Simulation summary

| compound | symmetry | system | method | average isomer shift relative to CaSnO3 or SnO2 [mm/s] |
|---|---|---|---|---|
| MnSn3(PO4)4 | Pm | 119Sn Mössbauer parameters | r2SCAN | 1.50 |
| ZrTiPd2Sn2 | Pm | 119Sn Mössbauer spectrum | r2SCAN | 1.56 |
| Y2CoNiSn4 | Pm | 119Sn Mössbauer parameters | r2SCAN | 1.79 |
| CuTi3Sn2(PO4)6 | P1 | 119Sn Mössbauer spectrum | r2SCAN | 3.73 |
| Ir2AgSn4 | R-3m | 119Sn Mössbauer parameters | r2SCAN | 1.78 |
| Sn4AsSe7 | Cm | 119Sn Mössbauer parameters | r²SCAN+rVV10 | 2.75 |
| Sr3In4Sn4 | Immm | 119Sn Mössbauer parameters | r2SCAN | 2.24 |
| Ba2Pt4GaSn3 | P-4m2 | 119Sn Mössbauer parameters | r2SCAN | 1.79 |
| PdSn3 | Cmce | 119Sn Mössbauer parameters | r2SCAN | 2.45 |
| Ag8Sn3 | C2/m | 119Sn Mössbauer parameters | r2SCAN | 2.22 |
| Ce3RuSn6 | Cmcm | 119Sn Mössbauer spectrum | r2SCAN | 2.08 |